DFT results

At the r2SCAN with HSE06 band edges level, V$_{Ca}$ in K2NiF4-type Ca$_{2}$GeO$_{4}$ shows an unpaired-spin count for q = +2 of 2, an unpaired-spin count for q = +1 of 1, an unpaired-spin count for q = 0 of 0.00, an unpaired-spin count for q = -1 of 1 and an unpaired-spin count for q = -2 of 0.00.
According to r2SCAN, F$_{4}$KSc (space group P4/mmm, no. 123) (on the lattice of ScAgF4) (remark: without LO-TO splitting) has a highest phonon wavenumber at q = 0 (without LO–TO splitting) of 493 cm^-1.
At the r2SCAN level, V$_{N}^{×}$ (next to 1 Ti and 5 Zr) in N$_{4}$TiZr$_{3}$ (space group I4/mmm, no. 139) (32-atom cell) shows a density of states within about 0.4 eV of the Fermi energy of 0.382 states/eV per atom.
According to r2SCAN+D3(BJ)-ATM, S$_{5}$Ta$_{2}$ (space group C2/c, no. 15) (remark: doubtful) has a low-frequency dielectric constant of 55.5.
According to PBEsol, chalcopyrite GeMgP$_{2}$ has a polycrystalline shear modulus in the Voigt-Reuss-Hill approximation of 30.29 GPa, a polycrystalline Young's modulus (Hill) of 79.23 GPa, a c$_{11}$ of 106.0 GPa, a c$_{12}$ of 51.07 GPa and a c$_{13}$ of 57.68 GPa.
According to r2SCAN, Cu$_{2}$La$_{2}$Rh$_{5}$Sb (space group P4/mbm, no. 127) has an unscreened Drude plasma frequency ħω_p of 3.08 eV, a lowest of the three principal unscreened plasma energies of 2.71 eV, a lowest-energy plasmon of 11.01 eV, a solar absorptance α$_{s}$ (opaque) of 44 %, a T$_{vis}$ of a 10 nm film of 23 % and a hyperbolic window width of 0.00 eV.
At the HSE06 level, FeSO$_{4}$·2H$_{2}$O (space group Pccn, no. 56) shows a max abs(m) in Fe atomic spheres of 3.49 Bohr magnetons.
According to r2SCAN, BaMgC2N4 (space group R-3m) has a theoretical bandgap energy of 2.68 eV.
According to PBEsol, MnO2 (space group I4/m) (remark: not the ground state) has a theoretical bandgap energy of 0.55 eV. As measured, it has a band gap of 1.3 eV (α).
According to r2SCAN+rVV10, IrTeSe (space group P3m1) has a shear modulus of 25.8 GPa, a Young's modulus (Y) of 68.7 GPa, a transverse contraction ratio of 0.33, a calculated density of 10 g/cm3, a bulk modulus under hydrostatic loading of 61.8 GPa and an elastic anisotropy (universal index) of 0.60.
According to HSE06, the (V$_{Ge}$–Si$_{Ge}$) defect complex in α-quartz GeO$_{2}$ (remark: Si_Ge–v_Ge(0) has rearranged away from the named sites; the host may rearrange around Si_Ge–v_Ge(0); the host may rearrange around Si_Ge–v_Ge(-2); Si_Ge–v_Ge can rearrange into a lower defect) has a charge-state transition level (0/2-) referenced to the VBM of 3.77 eV and a charge-state transition level (0/2-) under the CBM of 1.70 eV.
According to HSE06, the (100) surface of GaAlP2 (space group P-4m2) (ending in GaP over AlP, from the bulk band edges) has a VBM depth below vacuum of 6.03 eV.
At the r2SCAN level, a (0001)-oriented surface of AlNdNi (space group P-62m, no. 189) (Ni$_{2}$Al$_{3}$ termination above Nd$_{3}$Ni and, on the other side, Nd$_{3}$Ni termination above Ni$_{2}$Al$_{3}$) shows a surface energy averaged over both terminations of 1.56 J/m2 and an average of the principal surface stresses (mean of both faces, tension positive) of 0.7 N/m.
According to r2SCAN+U, FeVMoO7 (space group P-1) has a F$_{vib}$ including zero-point energy at 50 K of 73 meV/atom, a F$_{vib}$ including zero-point energy at 100 K of 71 meV/atom, a F$_{vib}$ including zero-point energy at 200 K of 61 meV/atom, a F$_{vib}$ including zero-point energy at 298 K of 43 meV/atom, a F$_{vib}$ including zero-point energy at 600 K of -46 meV/atom and a F$_{vib}$ including zero-point energy at 1000 K of -218 meV/atom.
According to r2SCAN, a (1 0 0)-oriented surface of S$_{3}$Sr (space group P-42$_{1}$m, no. 113) (S termination above SrS) has an occupied surface-state energy relative to the VBM of 0.33 eV and a mean in-plane tensile surface stress of 0.5 N/m.
According to PBEsol on HSE06 bands+SOC, B$_{3}$NP$_{2}$ (space group Imm2, no. 44) (+1.5% uniaxial strain along [010]) (remark: doubtful) has an isotropically averaged hole mobility (T = 300 K) of 705.9 cm2/V·s and a mean hole mobility transverse to the applied stress at room temperature of 939.4 cm2/V·s.